Calculated properties

At the r²SCAN, quasi-harmonic to first order level, orthorhombic P2 Rh5 Th1 (No. 71) shows an αV/3 at 300 K (r2SCAN) of 9.8 10⁻⁶/K, a r2SCAN average linear TEC in the range 300–1000 K of 10.4 10⁻⁶/K, a Grüneisen γ (300 K, r²SCAN) of 2.49 and a r2SCAN thermal pressure coefficient at 300 K of 6.14 MPa/K.